Simulation summary

r2SCAN+rVV10 run on Tl6MoBr12 (P-1) finished: cell volume V = 608.4 Å³, number of formula units Z = 1, volume per atom = 32.02 Å³
PBE+D3(BJ) run on MoReS3Te (P3m1) finished: cell volume V = 114.2 Å³, number of atoms in the cell = 6
PET-OMat-S (machine-learned potential) run on Zr6In2N (P4/mmm) finished: cell volume V (9 atoms) = 182.4 Å³
MACE-MPA-0 (machine-learned potential) run on Au3In2Ga4 (P-3m1) finished: cell volume V (Z = 1) = 194.5 Å³, volume per atom = 21.61 Å³
r²SCAN run on La2AgAuO6 (P2/c) finished: cell volume V (20 atoms) = 309.0 Å³
r²SCAN run on Mg2Ge2Sb3P (C2) finished: cell volume V = 460.0 Å³, number of atoms in the cell = 16, volume per atom = 28.75 Å³
r²SCAN run on Mn4Au (I4/mmm) finished: cell volume V = 154.3 Å³, number of formula units Z = 2
MS1 run on ScTiMn4 (F-43m) (remark: doubtful) finished: cell volume V = 323.0 Å³, number of atoms in the cell = 24